{"compound": "SrHfN2", "space_group": "P4/nmm", "method": "optB88-vdW", "unit-cell volume (8 atoms) [Å³]": 133.9}